DFT results

1. PSe [P21/c, No. 14], (100) slab, terminated by Se over 2 P, from the bulk band edges: r2SCAN+rVV10 surface ionisation energy 5.92 eV
2. MgHf2O5 [Cmcm], N on O's site, site 8f at 0 0.31 0.07: r2SCAN with HSE06 band edges (remark: further charges may be stable) zero-phonon line energy E_ZPL for capture of an electron by the defect with charge 0 4.32 eV, relaxation energy for electron capture in charge state 0 1.32 eV, average phonon energy ⟨ħω⟩ for electron trapping at a defect of charge 0 55 meV, lower-bound Huang-Rhys factor for capture of an electron by the defect with charge 0 23.9, classical NMP barrier (e⁻ capture, initial charge state 0) 1.70 eV, emission peak energy for radiative electron capture in charge state 0 3.00 eV
3. AlZnCuNi [P4mm, No. 99]: HSE near-Fermi-level density of states (DOS, window half-width ≈ 0.4 eV) 0.256 states/eV per atom
4. LiCa2CuN2 [P42/mnm]: r²SCAN density ρ 3.25 g cm⁻³, energy above the lowest-energy combination of other phases -43 meV/atom, cohesive energy E_c 3.96 eV atom⁻¹
5. InAl3N2As2 [P3m1], (11-20) surface, 5.5 Å film: HSE12s (remark: doubtful: this k-mesh is coarse for a metal) surface ionisation energy 5.51 eV
6. InGa2Te2Se [Cm], +3% biaxial strain in the (001) plane: r2SCAN+D3(BJ) a-axis lattice constant 17.95 Å, unit-cell parameter b 4.192 Å, c lattice constant 10.86 Å, density ρ 5.084 g cm⁻³, ⟨d_NN⟩ 2.573 Å, minimum first-shell coordination distance d_min of Se 2.460 Å
7. In3Ni2Ca [Cmcm, No. 63]: r²SCAN width of the energy range where the principal components of Re ε differ in sign 0.00 eV, avg. Im ε_inter for λ from 800 to 2500 nm 32
8. PbSb2As2P4O22 [R-3, No. 148]: r2SCAN+rVV10 density ρ 4.27 g cm⁻³